compound; symmetry; functional; number of electrons in occupied 5d states per Yb atom; centroid of the occupied Yb 5d PDOS (EF = 0) [eV]; number of electrons in occupied 4f states per Yb atom; centroid of the occupied Yb 4f PDOS (EF = 0) [eV]; number of electrons in occupied 6d states per U atom; centroid of the occupied U 6d PDOS (EF = 0) [eV]
YbUPo4; Imm2, No. 44; r2SCAN+rVV10; 1.8; -3.90; 13.6; -0.78; 2.5; -2.81